We ran DFT (r2SCAN) on cubic TiV₄Mo (F4̄3m) and found that its elastic constant (C11) is 231 GPa, its elastic constant (C12) is 175 GPa and its elastic constant (C44) is 20.3 GPa.

When monoclinic NiTi₂Te₄ (C2/m) is calculated with DFT (r2SCAN), the elastic constant (C11) is 97.0 GPa, the elastic constant (C12) is 20.6 GPa, the elastic constant (C13) is 23.6 GPa, the elastic constant (C22) is 98.6 GPa, the elastic constant (C23) is 29.3 GPa and the elastic constant (C33) is 82.0 GPa.

When hexagonal LiIr (P6̄m2) is calculated with DFT (r2SCAN), the elastic constant (C11) is 413 GPa, the elastic constant (C12) is 203 GPa, the elastic constant (C13) is 26.0 GPa, the elastic constant (C33) is 221 GPa and the elastic constant (C44) is 25.7 GPa.

When Bi2FeIrO8 (Cmmm) is calculated with r2SCAN+U, the elastic constant (C11) is 315 GPa, the elastic constant (C12) is -1.9 GPa, the elastic constant (C13) is 166 GPa, the elastic constant (C22) is 270 GPa, the elastic constant (C23) is 72.1 GPa and the elastic constant (C33) is 318 GPa.

When Ru2P (Pnma) is calculated with DFT (r2SCAN), the elastic constant (C44) is 74.6 GPa, the elastic constant (C55) is 24.3 GPa and the elastic constant (C66) is 157 GPa.

When monoclinic RbBa₂ReN₄ (P2₁) is calculated with DFT (r2SCAN), the elastic constant (C11) is 91.2 GPa, the elastic constant (C12) is 27.0 GPa, the elastic constant (C13) is 44.3 GPa, the elastic constant (C22) is 68.0 GPa, the elastic constant (C23) is 41.3 GPa and the elastic constant (C33) is 87.5 GPa.

We ran DFT (r2SCAN) on orthorhombic Mg₈Au₂Al (Imm2) and found that its elastic constant (C44) is 46.3 GPa, its elastic constant (C55) is 20.7 GPa and its elastic constant (C66) is 56.6 GPa.

We ran DFT (r2SCAN) on orthorhombic TiCuP (Pnma) and found that its elastic constant (C44) is 76.1 GPa, its elastic constant (C55) is 80.0 GPa and its elastic constant (C66) is 117 GPa.

When rhombohedral TlHoSe₂ (R3̄m) is calculated with r2SCAN+rVV10, the elastic constant (C11) is 85.7 GPa, the elastic constant (C12) is 23.5 GPa, the elastic constant (C13) is 31.2 GPa, the elastic constant (C33) is 81.7 GPa, the elastic constant (C44) is 31.1 GPa and the elastic constant (C14) is 12.6 GPa.

When monoclinic Ba₂PtSi (P2₁/m) is calculated with DFT (r2SCAN) (remark: elastically unstable), the elastic constant (C46) is 0.8 GPa.

We ran r2SCAN+U on orthorhombic MnGeO₄ (Cmmm) and found that its elastic constant (C11) is 566 GPa, its elastic constant (C12) is 17.1 GPa, its elastic constant (C13) is 125 GPa, its elastic constant (C22) is 495 GPa, its elastic constant (C23) is 194 GPa and its elastic constant (C33) is 550 GPa.

We ran DFT (r2SCAN) on KBiP2S6 (P21) and found that its elastic constant (C11) is 34.7 GPa, its elastic constant (C12) is 9.1 GPa, its elastic constant (C13) is 12.4 GPa, its elastic constant (C22) is 18.5 GPa, its elastic constant (C23) is 12.7 GPa and its elastic constant (C33) is 27.2 GPa.

When tetragonal Sc₄Ga₅Al (P4/m) is calculated with DFT (r2SCAN), the elastic constant (C16) is -0.5 GPa.

When monoclinic CsSr(N₃)₃ (C2/c) is calculated with DFT (r2SCAN), the elastic constant (C44) is 16.8 GPa, the elastic constant (C55) is 13.2 GPa, the elastic constant (C66) is 17.6 GPa, the elastic constant (C15) is -1.3 GPa, the elastic constant (C25) is -9.0 GPa and the elastic constant (C35) is -3.1 GPa.

When monoclinic KLaP₄O₁₂ (potassium lanthanum tetraphosphate) (P2₁) is calculated with DFT (r2SCAN), the elastic constant (C46) is -2.5 GPa.

When monoclinic Sc₃MgO (Pm) is calculated with DFT (r2SCAN), the elastic constant (C11) is 122 GPa, the elastic constant (C12) is 21.6 GPa, the elastic constant (C13) is 42.2 GPa, the elastic constant (C22) is 114 GPa, the elastic constant (C23) is 37.1 GPa and the elastic constant (C33) is 132 GPa.